DFT results

Task: estimate the r2SCAN meta-GGA result for Ca3Ni3In (space group Cmcm).
Answer: DOS at the Fermi level 0.52 per eV per atom